Calculated properties

1. NaTlUSe3 [P21/m]: r²SCAN+rVV10 E_coh 4.18 eV per atom, total DOS at the Fermi energy 0.36 per eV per atom, γ_band 5.04 mJ/(mol K²), D_calc 6.95 g cm⁻³, E_form (SOC) -1.235 eV per atom